monoclinic Bi$_{2}$TaTi$_{8}$ (space group C2/m); r2SCAN; formation enthalpy: -0.1 eV per atom